Computed values

* NaCl-type HfC: DFT (LDA) conventional cell volume (Z = 4) 96.01 Å³
* NaPr2RuO6 in P21/c: DFT-r2SCAN conventional cell volume (20 atoms) 262.0 Å³
* NaInTe2 in I4/mcm: r2SCAN+rVV10 conventional cell volume 493.4 Å³, number of formula units Z 4, volume per atom 30.84 Å³
* CaBi2O6 in P-31m: DFT-r2SCAN conventional cell volume (Z = 1) 132.6 Å³, volume per atom 14.73 Å³
* CsBrF4 in I4/mcm: DFT-PBE conventional cell volume (24 atoms) 577.0 Å³
* CsZnAl2As3 in P42/mmc: DFT-r2SCAN conventional cell volume (Z = 2) 353.4 Å³
* Zn4SnGeO8 in C2/m: r2SCAN+D3(BJ) conventional cell volume 614.9 Å³, number of formula units Z 4
* MgSbTe2Br in C2/m: DFT-PBEsol conventional cell volume (20 atoms) 611.2 Å³, volume per atom 30.56 Å³
* NaMo2P4H in P21/m: r2SCAN+rVV10 conventional cell volume 246.2 Å³, number of atoms in the cell 16
* LiNd(SO4)2 in P-1: DFT-r2SCAN conventional cell volume 299.3 Å³, number of atoms in the cell 24
* CaLaCo2O6 in Fm-3m: MACE-MPA-0 (machine-learned potential) conventional cell volume (40 atoms) 451.0 Å³
* Nb2Au3Cd2 in I4/mmm: r2SCAN+rVV10 conventional cell volume (Z = 2) 256.2 Å³
* Na4Au2CTe in Amm2: PBE+D3(BJ) conventional cell volume (16 atoms) 365.9 Å³, volume per atom 22.87 Å³
* KMnO2 in P2/c: DFT-PBEsol conventional cell volume 103.2 Å³, number of atoms in the cell 8
* CsGeTaS5 in P1: r2SCAN+rVV10 conventional cell volume 414.4 Å³, number of formula units Z 2
* W3Ga in Pm-3n: SevenNet-l3i5 (machine-learned potential) conventional cell volume 126.9 Å³, number of atoms in the cell 8
* Nb4Al3Mo2 in P-3m1: DFT-PBEsol conventional cell volume (9 atoms) 146.4 Å³, volume per atom 16.27 Å³
* Ba2YCuS4 in C2/m: DFT-r2SCAN conventional cell volume 832.6 Å³, number of formula units Z 4
* In3Cu5O4 in Pm: DFT-PBE conventional cell volume (12 atoms) 210.4 Å³
* TiAgF6 in P-1: SevenNet-l3i5 (machine-learned potential) conventional cell volume (Z = 1) 125.7 Å³
* Cs4Au2O in C2/m: DFT-r2SCAN conventional cell volume (14 atoms) 534.7 Å³
* CoNi2 in C2/m: DFT-r2SCAN conventional cell volume (12 atoms) 126.7 Å³
* D03 Mn3Ga: PET-OMat-S (machine-learned potential) (remark: not the ground state) conventional cell volume 192.9 Å³, number of atoms in the cell 16
* ScZr3Ru4 in R-3m: DFT-r2SCAN conventional cell volume (hexagonal axes, 24 atoms) 410.2 Å³